CuGaS2 (Pna21), (110) surface
functional: r²SCAN
remark: may be polar
surface energy: 0.61 J/m2